Simulation summary

Formula & Symmetry & Theory & Result \\
\hline
orthorhombic Se1 Ti3 & Cmcm & DFT-r2SCAN & energy above hull (E_hull) 3 meV per atom; cohesive energy 4.85 eV atom⁻¹; D(EF) 0.66 per eV per atom; bare electronic specific heat coefficient γ 6.24 mJ/(mol K²); volumetric mass density 5.67 g/cm³ \\
CaIrPtSi2 & P4/nmm & DFT-r2SCAN & energy above hull (E_hull) 0.0 meV per atom; cohesive energy 5.88 eV atom⁻¹; D(EF) 0.37 per eV per atom; bare electronic specific heat coefficient γ 4.40 mJ/(mol K²); volumetric mass density 9.46 g/cm³; spin-orbit-corrected formation energy per atom -1.018 eV atom⁻¹ \\
hexagonal As1 Te1 Zr2 & P6₃/mmc & DFT-r2SCAN & energy above hull (E_hull) 0.0 meV per atom; cohesive energy 5.32 eV atom⁻¹; D(EF) 0.42 per eV per atom; bare electronic specific heat coefficient γ 3.92 mJ/(mol K²); volumetric mass density 7.03 g/cm³; spin-orbit-corrected formation energy per atom -1.189 eV atom⁻¹ \\
rhombohedral Fe3 In1 S2 Sn1 & R3̄m & DFT-r2SCAN & energy above hull (E_hull) 126 meV per atom; cohesive energy 3.89 eV atom⁻¹; D(EF) 0.34 per eV per atom; bare electronic specific heat coefficient γ 5.53 mJ/(mol K²); volumetric mass density 6.51 g/cm³; spin-orbit-corrected formation energy per atom -0.242 eV atom⁻¹ \\
orthorhombic N1 Sc3 Zn1 & Cmcm & DFT-r2SCAN & energy above hull (E_hull) 102 meV per atom; cohesive energy 4.68 eV atom⁻¹; D(EF) 0.63 per eV per atom; bare electronic specific heat coefficient γ 7.45 mJ/(mol K²); volumetric mass density 4.21 g/cm³ \\
hexagonal Pt1 Ru3 & P6̄m2 & DFT-r2SCAN & energy above hull (E_hull) 22 meV per atom; cohesive energy 6.14 eV atom⁻¹; D(EF) 0.76 per eV per atom; bare electronic specific heat coefficient γ 7.16 mJ/(mol K²); volumetric mass density 14.81 g/cm³; spin-orbit-corrected formation energy per atom 0.006 eV atom⁻¹ \\
hexagonal Al1 Ga2 Zn3 & P6₃/mmc & DFT-r2SCAN & energy above hull (E_hull) 95 meV per atom; cohesive energy 2.19 eV atom⁻¹; D(EF) 0.33 per eV per atom; bare electronic specific heat coefficient γ 4.62 mJ/(mol K²); volumetric mass density 6.37 g/cm³ \\
tetragonal ordered SrPt₂Sb₁.₅As₀.₅ & P4̄m2 & DFT-r2SCAN & energy above hull (E_hull) 26 meV per atom; cohesive energy 4.53 eV atom⁻¹; D(EF) 0.47 per eV per atom; bare electronic specific heat coefficient γ 5.55 mJ/(mol K²); volumetric mass density 10.25 g/cm³; spin-orbit-corrected formation energy per atom -0.818 eV atom⁻¹ \\
tetragonal Ge1 Rh4 Zn2 Zr1 & P4/mmm & DFT-r2SCAN & energy above hull (E_hull) 0.0 meV per atom; cohesive energy 5.01 eV atom⁻¹; D(EF) 0.20 per eV per atom; bare electronic specific heat coefficient γ 3.76 mJ/(mol K²); volumetric mass density 10.22 g/cm³ \\
ScPdSb & P63mc & DFT-r2SCAN & energy above hull (E_hull) 94 meV per atom; cohesive energy 4.60 eV atom⁻¹; D(EF) 0.12 per eV per atom; bare electronic specific heat coefficient γ 0.81 mJ/(mol K²); volumetric mass density 7.40 g/cm³; spin-orbit-corrected formation energy per atom -1.043 eV atom⁻¹ \\
orthorhombic Ge2 V1 & Fddd & DFT-r2SCAN & energy above hull (E_hull) 129 meV per atom; cohesive energy 4.24 eV atom⁻¹; D(EF) 0.44 per eV per atom; bare electronic specific heat coefficient γ 3.09 mJ/(mol K²); volumetric mass density 7.41 g/cm³ \\
tetragonal Mg1 Pd6 Zr1 & P4/mmm & DFT-r2SCAN & energy above hull (E_hull) 0.0 meV per atom; cohesive energy 4.69 eV atom⁻¹; D(EF) 0.64 per eV per atom; bare electronic specific heat coefficient γ 12.16 mJ/(mol K²); volumetric mass density 10.02 g/cm³ \\
tetragonal Ga1 La1 O1 Sr2 & P4/mmm & r2SCAN+rVV10 & energy above hull (E_hull) 50 meV per atom; cohesive energy 4.24 eV atom⁻¹; D(EF) 0.20 per eV per atom; bare electronic specific heat coefficient γ 2.40 mJ/(mol K²); volumetric mass density 5.17 g/cm³ \\
MnInCr4Se8 & F-43m & DFT-r2SCAN & energy above hull (E_hull) 13 meV per atom; cohesive energy 3.67 eV atom⁻¹; D(EF) 0.39 per eV per atom; bare electronic specific heat coefficient γ 12.7 mJ/(mol K²); volumetric mass density 5.32 g/cm³ \\
orthorhombic Au1 Sb2 Sn1 & Cmmm & r2SCAN+rVV10 & energy above hull (E_hull) 88 meV per atom; cohesive energy 3.22 eV atom⁻¹; D(EF) 0.44 per eV per atom; bare electronic specific heat coefficient γ 4.20 mJ/(mol K²); volumetric mass density 9.14 g/cm³; spin-orbit-corrected formation energy per atom -0.006 eV atom⁻¹ \\
hexagonal Ag6 In1 Sb1 & P6̄m2 & DFT-r2SCAN & energy above hull (E_hull) 67 meV per atom; cohesive energy 2.77 eV atom⁻¹; D(EF) 0.24 per eV per atom; bare electronic specific heat coefficient γ 4.56 mJ/(mol K²); volumetric mass density 9.68 g/cm³; spin-orbit-corrected formation energy per atom 0.006 eV atom⁻¹ \\
orthorhombic Ca3 Ir1 & Cmcm & r2SCAN+rVV10 & energy above hull (E_hull) 19 meV per atom; cohesive energy 3.83 eV atom⁻¹; D(EF) 0.55 per eV per atom; bare electronic specific heat coefficient γ 5.20 mJ/(mol K²); volumetric mass density 4.51 g/cm³; spin-orbit-corrected formation energy per atom -0.244 eV atom⁻¹ \\
cubic N1 Ti3 V3 & Fd3̄m & DFT-r2SCAN & energy above hull (E_hull) 83 meV per atom; cohesive energy 5.24 eV atom⁻¹; D(EF) 1.10 per eV per atom; bare electronic specific heat coefficient γ 18.13 mJ/(mol K²); volumetric mass density 5.52 g/cm³ \\
La3Pd2Sn7 & Cmmm & DFT-r2SCAN & energy above hull (E_hull) 10 meV per atom; cohesive energy 4.33 eV atom⁻¹; D(EF) 0.33 per eV per atom; bare electronic specific heat coefficient γ 9.5 mJ/(mol K²); volumetric mass density 7.74 g/cm³; spin-orbit-corrected formation energy per atom -0.758 eV atom⁻¹ \\
Ba3Zn2Si2 & C2/m & DFT-r2SCAN & energy above hull (E_hull) 76 meV per atom; cohesive energy 2.98 eV atom⁻¹; D(EF) 0.58 per eV per atom; bare electronic specific heat coefficient γ 9.59 mJ/(mol K²); volumetric mass density 4.65 g/cm³ \\
VAl12 & Im-3 & DFT-r2SCAN & energy above hull (E_hull) 35 meV per atom; cohesive energy 3.74 eV atom⁻¹; D(EF) 0.43 per eV per atom; bare electronic specific heat coefficient γ 13.3 mJ/(mol K²); volumetric mass density 2.92 g/cm³ \\
La2Pd4AgZn3 & P-4m2 & DFT-r2SCAN & energy above hull (E_hull) 49 meV per atom; cohesive energy 3.77 eV atom⁻¹; D(EF) 0.45 per eV per atom; bare electronic specific heat coefficient γ 10.7 mJ/(mol K²); volumetric mass density 8.54 g/cm³ \\
orthorhombic Pd5 Sn1 Ti6 & Cmmm & DFT-r2SCAN & energy above hull (E_hull) 38 meV per atom; cohesive energy 4.83 eV atom⁻¹; D(EF) 0.86 per eV per atom; bare electronic specific heat coefficient γ 24.5 mJ/(mol K²); volumetric mass density 8.09 g/cm³; spin-orbit-corrected formation energy per atom -0.510 eV atom⁻¹ \\
monoclinic Mn1 Zn11 Zr1 & C2/m & DFT-r2SCAN & energy above hull (E_hull) 23 meV per atom; cohesive energy 2.08 eV atom⁻¹; D(EF) 0.25 per eV per atom; bare electronic specific heat coefficient γ 7.7 mJ/(mol K²); volumetric mass density 7.52 g/cm³ \\
Ti3Rh & Pm-3n & DFT-r2SCAN & energy above hull (E_hull) 64 meV per atom; cohesive energy 5.31 eV atom⁻¹; D(EF) 0.96 per eV per atom; bare electronic specific heat coefficient γ 9.04 mJ/(mol K²); volumetric mass density 6.51 g/cm³ \\
tetragonal Mn3 Ni12 W1 & P4/mmm & DFT-r2SCAN & energy above hull (E_hull) 14 meV per atom; cohesive energy 4.75 eV atom⁻¹; D(EF) 0.56 per eV per atom; bare electronic specific heat coefficient γ 21.0 mJ/(mol K²); volumetric mass density 9.65 g/cm³; spin-orbit-corrected formation energy per atom -0.153 eV atom⁻¹ \\
orthorhombic Pd1 Pt4 Rh1 & Fddd & DFT-r2SCAN & energy above hull (E_hull) 14 meV per atom; cohesive energy 5.40 eV atom⁻¹; D(EF) 1.43 per eV per atom; bare electronic specific heat coefficient γ 20.16 mJ/(mol K²); volumetric mass density 18.25 g/cm³; spin-orbit-corrected formation energy per atom -0.020 eV atom⁻¹ \\
tetragonal Al8 Er1 Mn4 & I4/mmm & DFT-r2SCAN & energy above hull (E_hull) 0.0 meV per atom; D(EF) 0.28 per eV per atom; bare electronic specific heat coefficient γ 8.7 mJ/(mol K²); volumetric mass density 5.02 g/cm³; M_tot (excl. 4f) 0.00 μB per formula unit \\
tetragonal Ca1 La2 Ni1 Sr1 & P4/mmm & DFT-r2SCAN & energy above hull (E_hull) 78 meV per atom; cohesive energy 3.33 eV atom⁻¹; D(EF) 0.97 per eV per atom; bare electronic specific heat coefficient γ 11.40 mJ/(mol K²); volumetric mass density 4.19 g/cm³ \\
Ag3Cl2F3 & Cm & DFT-r2SCAN & energy above hull (E_hull) 39 meV per atom; cohesive energy 2.71 eV atom⁻¹; D(EF) 0.40 per eV per atom; bare electronic specific heat coefficient γ 7.60 mJ/(mol K²); volumetric mass density 4.71 g/cm³ \\
hexagonal Mn1 Rh1 Zn6 & P6̄m2 & DFT-r2SCAN & energy above hull (E_hull) 27 meV per atom; cohesive energy 2.41 eV atom⁻¹; D(EF) 0.30 per eV per atom; bare electronic specific heat coefficient γ 5.68 mJ/(mol K²); volumetric mass density 8.37 g/cm³ \\
Sr4AgAuN2 & Amm2 & DFT-r2SCAN & energy above hull (E_hull) 5 meV per atom; cohesive energy 3.52 eV atom⁻¹; D(EF) 0.05 per eV per atom; bare electronic specific heat coefficient γ 0.88 mJ/(mol K²); volumetric mass density 5.96 g/cm³; spin-orbit-corrected formation energy per atom -0.634 eV atom⁻¹ \\